| compound | space group | functional | result |
|---|---|---|---|
| Ba2Co(SeO3)2Cl2 | Pnnm | r2SCAN+U | first-neighbor distance r(Se–O) 1.68 angstrom; first-neighbor distance r(Co–O) 2.08 angstrom; first-neighbor distance r(Co–Cl) 2.54 angstrom; first-neighbor distance r(Ba–O) 2.72 angstrom |
| Pd15InBi4 | P4/mmm | r2SCAN | CIE L* 85; redness (a*) 0.00; CIELAB b* 2; C* 2 |